DFT results

Q: What does DFT (r2SCAN) give for MgCd2ZnTe4 in I-4?
A: The total spin moment is 0.00 μB/formula unit.

Q: What does DFT (r2SCAN) give for Mn2O6PdY in Immm?
A: The total magnetic moment per formula unit is 0.00 μB.

Task: estimate the DFT (r2SCAN) result for SrZnO$_2$ in No. 152.
Answer: total spin moment 0.00 μB per formula unit

Q: What does DFT (PBEsol) give for Mn$_2$RhPb in No. 119?
A: The total magnetic moment is 0.00 μB/formula unit.

Task: estimate the DFT (PBEsol) result for TlLa$_2$VMo$_2$O$_{12}$ in No. 15.
Answer: net magnetic moment 0.00 μB/formula unit

Task: estimate the r²SCAN+U result for CsFe(SO$_4$)$_2$ in No. 164.
Answer: magnetic moment per formula unit 0.00 μB

Q: What does r²SCAN+rVV10 give for BiTeF in No. 156?
A: The net magnetic moment is 0.00 μB/formula unit.

Q: What does DFT (r2SCAN) give for ZrTa$_4$C$_5$ in No. 166?
A: The magnetic moment is 0.00 μB/formula unit.

Q: What does r²SCAN+D4 give for C$_5$H$_4$OS$_2$ in No. 4?
A: The total magnetic moment is 0.00 μB/formula unit.

Q: What does r²SCAN+rVV10 give for PbHgO2 in R-3m?
A: The magnetic moment is 0.00 μB/formula unit.

Task: estimate the hybrid DFT (HSE06) result for monteponite (CdO).
Answer: magnetic moment per formula unit 0.00 μB

Task: estimate the DFT (r2SCAN) result for Fe$_5$In$_3$Si$_2$ in No. 63.
Answer: magnetic moment per formula unit 0.00 μB